Computed values

- Sc2Ni9In (space group R-3m): r²SCAN hull distance 68 meV atom⁻¹, cohesive energy per atom 4.63 eV/atom, density of states at the Fermi level 0.82 per eV per atom, band value of the electronic specific heat coefficient 23.2 mJ/(mol K²), mass density 7.85 g/cm^3
- Pd6AlSn (space group P4/mmm): r²SCAN hull distance 32 meV atom⁻¹, cohesive energy per atom 4.48 eV/atom, density of states at the Fermi level 0.65 per eV per atom, band value of the electronic specific heat coefficient 12.24 mJ/(mol K²), mass density 10.66 g/cm^3, ΔH_f (incl. SOC) -0.540 eV/atom
- Sc2FeZn6 (space group C2/m): r²SCAN hull distance 102 meV atom⁻¹, cohesive energy per atom 2.61 eV/atom, density of states at the Fermi level 0.47 per eV per atom, band value of the electronic specific heat coefficient 9.90 mJ/(mol K²), mass density 6.26 g/cm^3
- CaAu2In (space group Fm-3m): r²SCAN hull distance 38 meV atom⁻¹, cohesive energy per atom 3.47 eV/atom, density of states at the Fermi level 0.36 per eV per atom, band value of the electronic specific heat coefficient 3.40 mJ/(mol K²), mass density 10.7 g/cm^3, ΔH_f (incl. SOC) -0.631 eV/atom
- SrAcOsO6 (space group P-31c): r²SCAN hull distance 97 meV atom⁻¹, cohesive energy per atom 5.66 eV/atom, density of states at the Fermi level 0.50 per eV per atom, band value of the electronic specific heat coefficient 10.53 mJ/(mol K²), mass density 7.15 g/cm^3, ΔH_f (incl. SOC) -2.273 eV/atom
- LaPd4Cu (space group Cmmm): r²SCAN hull distance 0.0 meV atom⁻¹, cohesive energy per atom 4.64 eV/atom, density of states at the Fermi level 0.41 per eV per atom, band value of the electronic specific heat coefficient 5.82 mJ/(mol K²), mass density 9.78 g/cm^3
- V2FePd5 (space group Pbam): r²SCAN hull distance 9 meV atom⁻¹, cohesive energy per atom 4.58 eV/atom, density of states at the Fermi level 0.64 per eV per atom, band value of the electronic specific heat coefficient 12.00 mJ/(mol K²), mass density 10 g/cm^3
- Ba2Pt4CuSn3 (space group P-4m2): r²SCAN hull distance 63 meV atom⁻¹, cohesive energy per atom 4.77 eV/atom, density of states at the Fermi level 0.50 per eV per atom, band value of the electronic specific heat coefficient 11.9 mJ/(mol K²), mass density 10.51 g/cm^3, ΔH_f (incl. SOC) -0.694 eV/atom
- Zr3Ni2RhGa3 (space group P-62m): r²SCAN hull distance 20 meV atom⁻¹, cohesive energy per atom 5.22 eV/atom, density of states at the Fermi level 0.47 per eV per atom, band value of the electronic specific heat coefficient 10.08 mJ/(mol K²), mass density 8.08 g/cm^3
- HfCuAl (space group Amm2): r²SCAN hull distance 58 meV atom⁻¹, cohesive energy per atom 5.00 eV/atom, density of states at the Fermi level 0.55 per eV per atom, band value of the electronic specific heat coefficient 3.87 mJ/(mol K²), mass density 9.41 g/cm^3, ΔH_f (incl. SOC) -0.384 eV/atom
- Ti3Ga (space group I4/mmm): r²SCAN hull distance 5 meV atom⁻¹, density of states at the Fermi level 0.68 per eV per atom, band value of the electronic specific heat coefficient 6.44 mJ/(mol K²), mass density 5.41 g/cm^3
- Sr2AgGa3Ge4 (space group P-4m2): r²SCAN hull distance 64 meV atom⁻¹, cohesive energy per atom 3.40 eV/atom, density of states at the Fermi level 0.29 per eV per atom, band value of the electronic specific heat coefficient 6.8 mJ/(mol K²), mass density 5.99 g/cm^3